DFT results

According to DFT (r2SCAN), AgCo3Pd2Se8 in R3m has a magnetic moment of 0.00 μB/atom.

According to DFT (r2SCAN), orthorhombic BaMg2O3 in #71 has an electronic permittivity by r2SCAN of 3.54.